Simulation summary

Crystal & Symmetry & Method & Remark & Net moment per formula unit [μB] \\
\hline
AgCsTe & Cmcm & r2SCAN+rVV10 & - & 0.00 \\
AlTiRu₂ & Pmma & r2SCAN & - & 0.00 \\
Li₄S₂O₄ & I4₁/amd & r2SCAN & - & 0.00 \\
Bi₂BaO₄ & C2/m & r2SCAN+rVV10 & - & 0.00 \\
HgFe₃C & Pm-3m & LDA & another spin order may be lower & 4.17 \\
SnSe₉ & C2 & PBE & - & 0.00 \\
GdNa₃O₃ & Pm-3m & HSE06 & - & 7.0 \\
Co7MnNi2 & P3m1 & PBEsol & doubtful; another spin order may be lower & 10.56 \\